When Ni$_{4}$SnSiO$_{8}$ (space group F$\bar{4}$3m, #216) (external pressure of 2 GPa) is calculated with LDA+U, the volume is 10 Å³ per atom. We ran r²SCAN on NaY$_{2}$AgS$_{4}$ (space group Imma, #74) and found that its volume is 22 Å³ per atom. When YSc$_{2}$IrO$_{8}$ (space group Cmmm, #65) is calculated with r²SCAN, the volume is 13 Å³ per atom. When PrCd$_{2}$Sn (space group P4/mmm, #123) is calculated with r²SCAN+rVV10, the volume is 25 Å³ per atom.